First-principles data

orthorhombic VSbO₄ (space group Pnna) by r²SCAN → unit cell volume (Z = 4) 299.8 Å³, volume per atom 12.49 Å³
orthorhombic BAs (space group Fmm2) by LDA → unit cell volume 145.5 Å³, number of formula units Z 4
MnFe3 (space group C2/m) by GGA-PBE → unit cell volume (Z = 2) 82.75 Å³
tetragonal BaIr₄Al₄ (space group P4/nmm) by r2SCAN+rVV10 → unit cell volume 308.7 Å³, number of formula units Z 2
tetragonal BaHgF₄ (space group P4/mmm) by r²SCAN → unit cell volume (Z = 1) 101.2 Å³, volume per atom 16.87 Å³
B27 FeB by GGA-PBEsol → unit cell volume (8 atoms) 62.47 Å³, volume per atom 7.808 Å³
triclinic Ta₃NbSn₂O₁₂ (space group P1) by HSE → unit cell volume 233.8 Å³, number of atoms in the cell 18, volume per atom 12.99 Å³
monoclinic Ba₄Ca₂Sn₉O₂₄ (space group C2/m) by r²SCAN → unit cell volume (78 atoms) 1203 Å³
tetragonal PtNiCu₂ (space group I4̄m2) by r²SCAN → unit cell volume 98.01 Å³, number of formula units Z 2, volume per atom 12.25 Å³
orthorhombic NiHfTe₄ (space group Pmn2₁) by r2SCAN+rVV10 → unit cell volume (24 atoms) 658.3 Å³
K2PbBr4 (space group C2/m) by HSE → unit cell volume 521.8 Å³, number of atoms in the cell 14, volume per atom 37.27 Å³
NaLiSO4 (space group P63) by PBEsol+D3 → unit cell volume 175.7 Å³, number of atoms in the cell 14
Hf3Mo2C2N3 (space group R3m) by GGA-PBEsol → unit cell volume (hexagonal axes) 334.5 Å³, number of atoms in the cell 30, volume per atom 11.15 Å³
tetragonal AcGaSi (space group I4₁md) by r²SCAN → unit cell volume 296.2 Å³, number of atoms in the cell 12
Ba4Cu2Sb3P (space group Cm) by r2SCAN+rVV10 → unit cell volume 650.2 Å³, number of formula units Z 2
LiTa2S4 (space group P-3m1) by r²SCAN → unit cell volume 123.8 Å³, number of formula units Z 1, volume per atom 17.68 Å³
hexagonal BaLi₅ (space group P6/mmm) by MACE-MPA-0 (machine-learned potential) → unit cell volume (6 atoms) 172.1 Å³
Sr2CuGaO3S (space group P4/nmm) by MACE-MPA-0+D3(BJ) (machine-learned potential) → unit cell volume (Z = 2) 234.8 Å³
trigonal SiGe (space group P3̄m1) by GGA-PBE → unit cell volume 263.5 Å³, number of formula units Z 6
hexagonal ZrTi₆Sb₆ (space group P6/mmm) by PET-MAD-S 1.6 (machine-learned potential) → unit cell volume 259.0 Å³, number of formula units Z 1
rhombohedral IrPd₃As₈ (space group R3̄) by PET-MAD-S 1.6 (machine-learned potential) → unit cell volume (hexagonal axes, 36 atoms) 656.5 Å³
Ba3ZrTi2O9 (space group P4mm) by r²SCAN → unit cell volume 203.0 Å³, number of atoms in the cell 15
orthorhombic In₃Ag₅ (space group Amm2) by GGA-PBEsol → unit cell volume (Z = 2) 297.6 Å³
tetragonal TiSi₂O₆ (space group P4₃2₁2) by r2SCANh → unit cell volume 529.9 Å³, number of formula units Z 4
In2NP (space group R3m) by GGA-PBE → unit cell volume (hexagonal axes) 252.1 Å³, number of formula units Z 3
rhombohedral Ca₂Cd₂ZnTe₅ (space group R3m) by HSE → unit cell volume (hexagonal axes, 30 atoms) 1123 Å³
Pt3Se6S2 (space group P1) by GGA-PBEsol → unit cell volume 211.3 Å³, number of formula units Z 1, volume per atom 19.21 Å³
tetragonal Pb₂Fe₂OS₂F₂ (space group I4/mmm) by GGA-PBEsol → unit cell volume 283.3 Å³, number of atoms in the cell 18
Cs2KAt3 (space group P-3m1) by LDA → unit cell volume 307.5 Å³, number of atoms in the cell 6
orthorhombic Ti₄NbW₃Cu₄ (space group Amm2) by GGA-PBEsol → unit cell volume 348.0 Å³, number of atoms in the cell 24
SrZn2InSi (space group I4mm) by GGA-PBEsol → unit cell volume (10 atoms) 207.6 Å³, volume per atom 20.76 Å³
monoclinic PtAgCu₂ (space group P2/m) by EAM (force field) → unit cell volume 54.58 Å³, number of atoms in the cell 4